Calculated properties

Hf2H4Se3S (space group Cm) by r2SCAN+D3(BJ) (remark: doubtful) -> electron effective mass m* 0.55 m_0